DFT results

HfNbAsP (P-6m2) by MACE-MPA-0 (machine-learned potential) -> G_VRH 80.68 GPa, Hill-averaged Young's modulus 204.5 GPa, C11 208.9 GPa, C12 82.08 GPa, C13 126.5 GPa, C33 262.4 GPa
ZnIn3SbTe4 (P1, triclinic) by HSE06 -> calculated bandgap energy 1.50 eV
Zn2CrN3 (Cmc21, orthorhombic) by r²SCAN -> F_vib including zero-point energy at 50 K 68 meV atom⁻¹, F_vib including zero-point energy at 100 K 67 meV atom⁻¹, F_vib including zero-point energy at 200 K 58 meV atom⁻¹, F_vib including zero-point energy at 298 K 42 meV atom⁻¹, F_vib including zero-point energy at 600 K -44 meV atom⁻¹, F_vib including zero-point energy at 1000 K -212 meV atom⁻¹
Hf2Pd3In (P-3m1), (10-10) surface, 4.0 Å film by r²SCAN -> density of states within about 0.2 eV of the Fermi energy 0.547 states/eV per atom
Ba2Pd6GaAl (R-3m, rhombohedral) by r²SCAN -> optical absorption per unit volume of a small spherical particle in water between 400 and 700 nm 22 μm²/μm³, optical absorption per unit volume of a small spherical particle in water between 700 and 1350 nm 5.0 μm²/μm³
Ba2SbTe5 (I4mm, tetragonal) by r²SCAN+rVV10 -> occupied Te 5s band center relative to the Fermi level -10.99 eV, electron occupation of the 5p subshell per tellurium atom 4.6, occupied Te 5p band center relative to the Fermi level -2.49 eV
LaPt2Si3 (I4/mmm, tetragonal) by r²SCAN -> interband part of Im ε(ω) at a photon energy of 3 eV 13, interband part of Im ε(ω) at a photon energy of 5 eV 9.4
Li2Ga2GeS6 (Fdd2) by r²SCAN (remark: signs depend on the cell's orientation) -> nonlinear optical coefficient d31 9.34 pm/V, nonlinear optical coefficient d32 -3.77 pm/V, nonlinear optical coefficient d33 -2.19 pm/V